DFT results

When hexagonal Zr3Rh2IrZn3 (#189) is calculated with r²SCAN (remark: metallic, and in good metals electrons carry most of the heat), the Debye temp. is 233 K and the glass limit of κ_lat is 0.68 W/m-K.